rhombohedral AgCrSe$_2$ (#160) / r2SCAN and PBEsol+U (remark: signs depend on the cell's orientation) / piezoelectric constant e$_{15}$: 0.01 C/m² / piezoelectric constant e$_{22}$: -0.15 C/m² / piezoelectric constant e$_{31}$: 0.00 C/m² / piezoelectric constant e$_{33}$: -0.24 C/m²
tetragonal SrCaFe$_2$As$_2$F$_2$ (#99) / r2SCAN and PBEsol+U (remark: signs depend on the cell's orientation) / piezoelectric constant e$_{15}$: -0.18 C/m² / piezoelectric constant e$_{31}$: -0.06 C/m² / piezoelectric constant e$_{33}$: 0.00 C/m²
triclinic NiV$_3$O$_8$ (#1) / r2SCAN+U and HSE06 (remark: signs depend on the cell's orientation) / piezoelectric constant e$_{11}$: 0.01 C/m² / piezoelectric constant e$_{12}$: 0.16 C/m² / piezoelectric constant e$_{13}$: 0.58 C/m² / piezoelectric constant e$_{14}$: 0.00 C/m² / piezoelectric constant e$_{15}$: -0.14 C/m² / piezoelectric constant e$_{16}$: -0.23 C/m²
hexagonal SmPO$_4$ (#181) / r2SCAN meta-GGA (remark: signs depend on the cell's orientation) / piezoelectric constant e$_{14}$: 0.04 C/m²
Ba2TiOF6 (Cc) / r2SCAN meta-GGA (remark: signs depend on the cell's orientation) / piezoelectric constant e$_{11}$: -0.02 C/m² / piezoelectric constant e$_{12}$: 0.00 C/m² / piezoelectric constant e$_{13}$: -0.42 C/m² / piezoelectric constant e$_{15}$: 0.25 C/m² / piezoelectric constant e$_{24}$: -0.07 C/m² / piezoelectric constant e$_{26}$: 0.02 C/m²